Calculated properties

Compound & Space group & System & Functional & Defect-related photoluminescence (PL) peak energy [eV] & Defect capture barrier E_b (classical) [eV] \\
\hline
F₃₀O₆Te₇ & R3̄ & tin substitutional on tellurium (Sn(Te)) & r2SCAN+rVV10, against HSE06's band edges & 0.00 & 0.02 \\